crystal, space group, functional, result
CoPt, Cm, r²SCAN, Co spin moment magnitude (with SOC) 2.17 μB; Pt spin moment magnitude (with SOC) 0.39 μB; net spin moment with SOC 2.41 μB per formula unit
LiTl3Pa2Se6, C2/m, r2SCAN+rVV10, Pa spin moment magnitude (with SOC) 0.84 μB
FrUCl5, C2/m, r2SCAN+U, U spin moment magnitude (with SOC) 1.77 μB
PuH2CP2O6, C2/m, r2SCAN+U, Pu spin moment magnitude (with SOC) 3.46 μB; net spin moment with SOC 3.85 μB per formula unit
Cu3Fe4AmO12, Im-3, r2SCAN+U, Cu spin moment magnitude (with SOC) 0.14 μB; Fe spin moment magnitude (with SOC) 3.89 μB; Am spin moment magnitude (with SOC) 5.11 μB
Mg2WMoO6, P21/c, r2SCAN+U, W spin moment magnitude (with SOC) 0.48 μB; Mo spin moment magnitude (with SOC) 1.73 μB; net spin moment with SOC 3.97 μB per formula unit
ZrVSn, I4/mmm, r²SCAN, V spin moment magnitude (with SOC) 1.88 μB
NiIr2, Cmcm, r²SCAN, Ni spin moment magnitude (with SOC) 0.17 μB
Ca2GdTaO6, Pc, r²SCAN, Gd spin moment magnitude (with SOC) 6.82 μB; net spin moment with SOC 6.97 μB per formula unit
CrTaO4, P2_1/c, r2SCAN+U, Cr spin moment magnitude (with SOC) 2.46 μB
Cs3TlNp2Se6, C2/m, r2SCAN+rVV10, Np spin moment magnitude (with SOC) 2.84 μB
Ba3CoSb2O9, P63/mmc, r2SCAN+U, Co spin moment magnitude (with SOC) 2.63 μB